First-principles data

triclinic C8H5ClAs4 (space group P-1, triclinic) / rVV10 / unit-cell volume 543.0 Å³ / number of atoms in the cell 36
monoclinic RbTiSnCl6 (space group C2, monoclinic) / r2SCAN+U+rVV10 / unit-cell volume (Z = 2) 547.4 Å³ / volume per atom 30.41 Å³
rhombohedral ZrTaC2 (space group R-3m, rhombohedral) / PET-OMAD-S (machine-learned potential) / unit-cell volume (hexagonal axes) 140.6 Å³ / number of formula units Z 3
rhombohedral HfMo2Si2C5 (space group R3m, rhombohedral) / PET-OMat-S (machine-learned potential) / unit-cell volume (hexagonal axes) 376.6 Å³ / number of formula units Z 3
orthorhombic Pb3HfTi2O9 (space group Cmmm, orthorhombic) / DFT-LDA / unit-cell volume (30 atoms) 373.7 Å³
ZrAu6Al (space group C2/m) / DFT (r2SCAN) / unit-cell volume 280.5 Å³ / number of atoms in the cell 16
tetragonal Li2BaZrO4 (space group I-42m, tetragonal) / MACE-MPA-0 (machine-learned potential) / unit-cell volume 234.6 Å³ / number of formula units Z 2 / volume per atom 14.66 Å³
hexagonal MgRu2Sb (space group P63/mmc, hexagonal) / DFT (r2SCAN) / unit-cell volume (Z = 2) 136.6 Å³
monoclinic InGa3Te2Se2 (space group Cm, monoclinic) / rev-vdW-DF2 / unit-cell volume 466.4 Å³ / number of atoms in the cell 16
full-Heusler Co2TiGe / DFT (r2SCAN) / unit-cell volume (Z = 4) 195.5 Å³
cubic In2Se (space group Pn-3m, cubic) / rSCAN / unit-cell volume 311.4 Å³ / number of atoms in the cell 6
MgCdSe2 (space group Pmc21) / r2SCANh / unit-cell volume 219.4 Å³ / number of formula units Z 2 / volume per atom 27.42 Å³
K2Ni2Br3Cl3 (space group P63/mmc) / r2SCAN+rVV10 / unit-cell volume 499.8 Å³ / number of formula units Z 2
tetragonal CsRbCaF4 (space group I4mm, tetragonal) / DFT (PBEsol) / unit-cell volume 282.8 Å³ / number of formula units Z 2
monoclinic C6H6N2O5 (space group P21/c, monoclinic) / r2SCAN+D3(BJ) / unit-cell volume (Z = 4) 740.9 Å³
orthorhombic BaPdP2 (space group Amm2, orthorhombic) / r2SCAN+rVV10 / unit-cell volume (8 atoms) 195.8 Å³
orthorhombic PtCuPSe2 (space group Cmc21, orthorhombic) / hybrid DFT (HSE06) / unit-cell volume (20 atoms) 368.6 Å³
ZnTeO4 (space group P2/c) / PET-OMAD-S (machine-learned potential) / unit-cell volume (Z = 2) 138.3 Å³
rhombohedral KBiHf2O6 (space group R3, rhombohedral) / DFT (PBE) / unit-cell volume (hexagonal axes, 30 atoms) 433.8 Å³ / volume per atom 14.46 Å³
PbCu2O2 (space group I41/amd) / hybrid DFT (HSE06) / unit-cell volume 303.4 Å³ / number of formula units Z 4
orthorhombic GdNi4Ge (space group Cmmm, orthorhombic) / MACE-MPA-0 (machine-learned potential) / unit-cell volume (Z = 2) 171.1 Å³ / volume per atom 14.26 Å³
cubic MgTiRhGa (space group F-43m, cubic) / DFT-LDA / unit-cell volume (16 atoms) 228.0 Å³
orthorhombic Mn5Co6As (space group Cmmm, orthorhombic) / DFT (r2SCAN) / unit-cell volume 277.7 Å³ / number of atoms in the cell 24 / volume per atom 11.57 Å³
hexagonal NaScTe2 (space group P63/mmc, hexagonal) / BEEF-vdW / unit-cell volume (Z = 2) 240.8 Å³